indium-gallium-zinc-oxygen glass (14.3 at.% In, 14.3 at.% Ga, 14.3 at.% Zn and 57.1 at.% O), Pt_{In} defect by HSE06 (remark: this method missed its lab check; a learned potential made the glass; only 3 of 6 sites gave a value) => standard deviation over sites of the vertical level above valence band (charge +1 to 0) 0.26 eV
MnCuGa in P63/mmc, #194 by r²SCAN => bulk modulus 113 GPa
Zr2Co2Ag in P4/mbm, #127 by r²SCAN => quadrupole coupling size (Co) 28.4 MHz, highest NQR line (Co) 5.64 MHz, field gradient Vzz (Ag) 12.4 ×10²¹ V/m², field gradient's asymmetry (Ag) 0.00
Sc2TlB3 (0001) surface in P-6m2, #187 by r²SCAN => work function 4.4 eV
FeSi2 in P4/mmm, #123, +2% uniaxial strain along [001] by r²SCAN => lowest optical phonon at the zone centre (negative if imaginary) 237.5 cm⁻¹
Ag7AuF12 in Immm by r²SCAN => magnetisation 0.002 T, spin polarisation at Fermi level 56 %
VO2 in Pnma, #62 by r2SCAN+U => mean phonon frequency (V) 365 cm-1, mean phonon frequency (O) 436 cm-1
HgZn2O3 in Fdd2, #43 by r²SCAN => bulk modulus 127 GPa
C28H46Li2N4 in P-1, #2 by r2SCAN+rVV10 => volume 8 Å³ per atom
C13H16O4 in P-1 by r2SCAN+rVV10 => electron density of states mass 11 m_e, effective density of conduction states at 300 K 9.8e+20 per cm³, distance to the next conduction band 0.00 eV, hole mass 3.3 m_e, hole density of states mass 5.5 m_e, effective density of valence states at 300 K 3.2e+20 per cm³
Sc2SiO4(CO3) in P-1, #2, holes by r2SCAN + SOC (remark: The holes are so heavy that they may hop rather than move in bands, which the calculation assumes) => Seebeck coefficient at 900 K (doping 1e+18 per cm³) 802 μV/K, Seebeck coefficient at 900 K (doping 1e+19 per cm³) 603 μV/K, Seebeck coefficient at 900 K (doping 1e+20 per cm³) 404 μV/K, Seebeck coefficient at 900 K (doping 1e+21 per cm³) 202 μV/K
SnSe2/Bi2Se3 bilayer by HSE06 with r2SCAN's spin-orbit shift => calculated lower sheet's gap 0.915 eV, calculated upper sheet's gap 1.45 eV
AlxGa1−xN (x = 0.75)–In0.3125Al0.4375Ga0.25N heterointerface, (0001) orientation, at the in-plane lattice constant of GaN by HSE06 + SOC => electron barrier from the first layer into the second -1.253 eV, calculated first layer's gap 4.544 eV, calculated second layer's gap 2.752 eV
ScHfIrRh in F-43m, Ag substituting for Rh, 1 in 8 by PBEsol => substitution energy 1.6 eV
KFeO(CO3) in P21/c, #14 by r2SCAN+U => formation energy -1.8 eV per atom
K2Sr3I8 in C2/m by r2SCAN+rVV10 => electron density of states mass 0.59 m_e, effective density of conduction states at 300 K 1.1e+19 per cm³, distance to the next conduction band 0.10 eV, hole mass 7.4 m_e, hole density of states mass 12 m_e, effective density of valence states at 300 K 9.8e+20 per cm³
amorphous Zr18.18Al18.18O63.64 (at.%), P incorporated on the O site, mean over sites, Fermi level at the valence band's top, against black P and O2 molecules by r²SCAN (remark: the same calculation in HSE06 failed its lab check; a learned potential made the glass) => formation energy (charge +1) 4.36 eV, formation energy (charge 0) 7.38 eV, formation energy (charge -1) 9.50 eV
EuI2 in Pbca by r2SCAN+rVV10 => mean electron effective mass 1.40 electron masses
CaNb2O4 in Pbcm, #57 by HSE06 => calculated least direct gap 2.35 eV, calculated band gap with spin-orbit coupling 2.08 eV
CaCuO2 in P4/mmm, +3% biaxial strain in the (100) plane, other dimensions held by r²SCAN => lowest optical phonon at the zone centre (negative if imaginary) 91.69 cm⁻¹
LiBiAs2O7 in C2, #5 by r²SCAN => distance to the next valence band 0.75 eV
LaPtZn2 in R3m by HSE12s => density of states within about 0.2 eV of the Fermi level 0.553 states/eV per atom, mean Fermi velocity 4.793 10⁵ m/s
CrMo2Se4S2 in Pc, #7, at 600 K by r2SCAN+rVV10 (remark: metallic, and in good metals electrons carry most of the heat; the lattice part leaves out scattering by electrons, so may be too high) => lattice thermal conductivity (a) 0.83 W/(m K), lattice thermal conductivity (b) 23 W/(m K), lattice thermal conductivity (c) 22 W/(m K)
CaCoSi2 in Cmcm by r²SCAN => permittivity at 633 nm (ε1) -2.1, permittivity at 633 nm (ε2) 12